tetragonal ZrH<sub>2</sub>(101)/trigonal SrMg<sub>2</sub>Bi<sub>2</sub>(10-11) interface by r2SCAN+rVV10 -> minimum atom–atom distance between film and substrate 2.09 Å, interface dipole (ID) 0.694 eV
HfIrMnRh [F-43m] by r2SCAN -> saturation magnetic polarisation J<sub>s</sub> 0.92 T, spin polarisation P(E<sub>F</sub>) 59 %
MgF2 [Pa-3], at 300 K by r2SCAN -> phonon thermal conductivity 9.8 W m⁻¹ K⁻¹, isotopically pure lattice thermal conductivity 9.9 W m⁻¹ K⁻¹, phonon thermal conductivity κ<sub>ph</sub> in grains of size 100 nm 8.2 W m⁻¹ K⁻¹, thermal diffusivity α (lattice only) 2.9 mm²/s, isochoric volumetric heat capacity 3.36 MJ/(m³ K), heat-capacity-weighted anharmonic linewidth (% of frequency) 1.7 [experiment: MgF2 (P42/mnm): thermal conductivity 15 W/(m K) (293 K)]
C<sub>9</sub>H<sub>8</sub>Cl<sub>3</sub>NO<sub>2</sub> [P-1] by r2SCAN+rVV10 -> bulk modulus B<sub>0</sub> 13 GPa
skutterudite CeFe₄P₁₂ by HSE06 -> magnetic moment 0.00 μB/atom
F<sub>5</sub>H<sub>4</sub>K [I4<sub>1</sub>/a], p-type carriers by r2SCAN + spin-orbit coupling (remark: The holes are so heavy that they may hop rather than move in bands, which the calculation assumes) -> Seebeck coefficient (1e+18 cm⁻³ doping, 900 K) 972 μV/K, Seebeck coefficient (1e+19 cm⁻³ doping, 900 K) 774 μV/K, Seebeck coefficient (1e+20 cm⁻³ doping, 900 K) 576 μV/K, Seebeck coefficient (1e+21 cm⁻³ doping, 900 K) 378 μV/K
Ag<sub>2</sub>HO<sub>4</sub>P [P3<sub>1</sub>12] by r2SCAN -> distance to the convex hull 4 meV/atom, cohesive energy (E<sub>coh</sub>) 4.21 eV/atom, ρ<sub>calc</sub> 5.21 g/cm³
PdSeI2 [P-1] by r2SCAN+rVV10 -> average QTAIM charge of Pd 0.19 e, average QTAIM charge of Se -0.01 e, average QTAIM charge of I -0.09 e
Na2Mn(CO3)2 [R-3] by r2SCAN+U shifted to the HSE06 gap -> long-wavelength index of refraction 1.63, high-frequency dielectric constant 2.65, RI at 589 nm 1.65, birefringence Δn at long wavelengths 0.174, double refraction for 589 nm light 0.185, Abbe number V<sub>d</sub> 50
B<sub>2</sub>Mn<sub>4</sub>W [Cmmm] by r2SCAN -> bulk modulus B<sub>0</sub> 181 GPa
Ag<sub>2</sub>CdSSnTe<sub>3</sub> [Cm], p-type carriers by r2SCAN + spin-orbit coupling (remark: The undoped crystal's own electrons and holes change the coefficient by 10 μV/K or more up to 10¹⁸ per cm³ at 300 K, up to 10¹⁹ at 600 K and up to 10²⁰ at 900 K, and the second set's often at heavier doping and lower temperature too. Those values, of which some even have their sign reversed, hang on the gap, and on giving electrons and holes the same relaxation time. r2SCAN usually makes a gap too narrow. HSE06 gives these bands a gap of 0.57 eV) -> maximum power factor per unit relaxation time (PF/τ) at room temperature 12 ×10¹⁰ W/(m K² s), maximum power factor per unit relaxation time (PF/τ) at 600 K 31 ×10¹⁰ W/(m K² s), maximum power factor per unit relaxation time (PF/τ) at 900 K 48 ×10¹⁰ W/(m K² s)
Cl<sub>8</sub>CsH<sub>2</sub>Pu [P-1] by r2SCAN+rVV10 -> m<sub>h</sub>* (19° from c) 18 m₀, hole effective mass m<sub>h</sub>* at 8° from the (100) normal 46 m₀